With hybrid DFT (HSE06), we obtain for LiLu₃O₅ in P-3 a unit-cell volume (54 atoms) of 697.1 Å³.
With r2SCAN+SOC, we obtain for Cu3S2 in R32 a unit-cell volume (hexagonal axes, 15 atoms) of 226.6 Å³.
Calculations on Mg₂Hg₂PbGe₃As₈ in C2 with GAM yield a unit cell volume (Z = 2) of 908.1 Å³.
Calculations on SrCaPd₂CuGe₃ in P1 with DFT (r2SCAN) yield a cell volume V (16 atoms) of 322.4 Å³ and a volume per atom of 20.15 Å³.
Calculations on hexagonal graphite (carbon) with rev-vdW-DF2 yield a cell volume V (4 atoms) of 34.60 Å³.
Calculations on Ag₂Zn₂InGaS₆ in P1 with DFT (r2SCAN) yield a unit-cell volume of 261.4 Å³, a number of formula units Z of 1 and a volume per atom of 21.78 Å³.
Calculations on CaPd₂P₄ in I4/mmm with hybrid DFT (HSE06) yield a unit cell volume of 264.3 Å³ and a number of formula units Z of 2.
With rev-vdW-DF2, we obtain for CaSrPBr in R3m a cell volume (hexagonal axes) of 346.3 Å³ and a number of atoms in the cell of 12.
Calculations on Ta3MoO8 in I4/mmm with DFT-PBEsol yield a unit cell volume (24 atoms) of 241.4 Å³.
With DFT-PBE, we obtain for Hf₂ZrTiS₈ in I-42m a unit-cell volume of 490.6 Å³ and a number of formula units Z of 2.
Calculations on AgCuBr₃ in C2/c with r2SCAN+U+rVV10 yield a unit cell volume of 1009 Å³ and a number of formula units Z of 8.
With DFT-PBEsol, we obtain for ordered Ga₀.₅Al₀.₅Sb in P3m1 a unit cell volume of 347.3 Å³, a number of atoms in the cell of 12 and a volume per atom of 28.94 Å³.
With CHGNet 0.3.0 (machine-learned potential), we obtain for ZrGe₂SiO₈ in Pm a conventional cell volume (12 atoms) of 121.5 Å³.
With WC, we obtain for hexagonal close-packed strontium a cell volume V (2 atoms) of 95.83 Å³.
With BEEF-vdW, we obtain for YPd₆Bi in P4/mmm a unit cell volume (Z = 1) of 144.6 Å³.
With SevenNet-l3i5 (machine-learned potential), we obtain for InAuO in P-42m a unit cell volume of 236.3 Å³, a number of atoms in the cell of 12 and a volume per atom of 19.69 Å³.
Calculations on ordered GaSbTe₂.₅Se₀.₅ in Cm with PET-OMat-S+D3(BJ) (machine-learned potential) yield a unit cell volume (20 atoms) of 632.3 Å³.
Calculations on Ca₂BiTaO₆ in I4/m with MACE-MPA-0 (machine-learned potential) yield a volume of the unit cell (Z = 2) of 291.2 Å³ and a volume per atom of 14.56 Å³.
Calculations on Pb₂ZnSSe₂ in P3m1 with DFT (r2SCAN) yield a unit cell volume (Z = 2) of 373.4 Å³ and a volume per atom of 31.12 Å³.
With r2SCAN+rVV10+SOC, we obtain for BaRhIrSn₂ in I-4m2 a volume of the unit cell of 237.2 Å³ and a number of atoms in the cell of 10.
Calculations on ZnIn₂GeO₆ in R3 with DFT (r2SCAN) yield a volume of the conventional unit cell (hexagonal axes) of 335.7 Å³ and a number of formula units Z of 3.
Calculations on IrTaO5 in P2/c with r2SCAN+rVV10 yield a conventional cell volume (28 atoms) of 311.9 Å³.
Calculations on ZrAgZn₁₀ in Pmmm with DFT (r2SCAN) yield a conventional cell volume of 185.6 Å³, a number of atoms in the cell of 12 and a volume per atom of 15.47 Å³.
Calculations on Al3GaO6 in Cm with MACE-MPA-0 (machine-learned potential) yield a conventional cell volume (20 atoms) of 200.5 Å³ and a volume per atom of 10.03 Å³.
Calculations on WN in P63mc with DFT-PBEsol yield a cell volume V of 46.38 Å³ and a number of formula units Z of 2.
Calculations on In2Sb2TeS3Se2 in Pm with HSE06+D3(BJ) yield a cell volume V of 260.0 Å³, a number of formula units Z of 1 and a volume per atom of 26.00 Å³.
With PET-OMat-S (machine-learned potential), we obtain for ordered Hf₀.₅Ti₀.₅O₂ in C2/m a volume of the unit cell of 323.5 Å³ and a number of atoms in the cell of 24.
With optB88-vdW, we obtain for BaAuSi₂P₃ in P2₁/m a cell volume (14 atoms) of 335.1 Å³.
With DFT (LDA), we obtain for elemental tin (Sn) in Pm-3m a unit cell volume (1 atom) of 26.99 Å³ and a volume per atom of 26.99 Å³.
With DFT (r2SCAN), we obtain for VW in Imma a cell volume of 116.0 Å³ and a number of atoms in the cell of 8.
With r2SCAN+rVV10, we obtain for LaI₂Br in Cmcm a unit cell volume of 594.9 Å³ and a number of formula units Z of 4.
Calculations on La₂Pd₂PSbO₂ in P4mm with hybrid DFT (HSE06) yield a volume of the conventional unit cell of 153.5 Å³ and a number of atoms in the cell of 8.